First-principles data

Within TM, KTiTe2 (R3m) (remark: other calculations of this phase find no net moment) is found to have a total magnetic moment of 1.00 μB per formula unit. Within DFT (r2SCAN), KNaSmTaO5 (P4/nmm) (remark: 4f moments left out) is found to have a total magnetic moment of 0.00 μB per formula unit. Within DFT (r2SCAN), W8Os2C7 (R-3m) is found to have a total magnetic moment of 0.00 μB per formula unit. La3CuGaS7 (P63) was studied in DFT (r2SCAN), where its total magnetic moment equals 0.00 μB per formula unit. Ca3Zn3Te2O12 (Ia-3d) was studied in r2SCANh, where its total magnetic moment equals 0.00 μB per formula unit. AgBiTe2 (R-3m) was studied in r2SCAN+D4, where its total magnetic moment equals 0.00 μB per formula unit. Within DFT (r2SCAN), Na2Zn2Si2O7 (C2221) is found to have a total magnetic moment of 0.00 μB per formula unit. Within DFT-PBEsol, CoMn3B2 (Fmm2) (remark: another spin order may be lower) is found to have a total magnetic moment of 2.37 μB per formula unit.